Computed values

- RbAuO [I4/mmm]: r2SCAN+rVV10 unit-cell volume (Z = 8) 559.9 Å³
- NaLaCd2O4 [I4/mmm]: r2SCAN meta-GGA unit-cell volume 224.0 Å³, number of atoms in the cell 16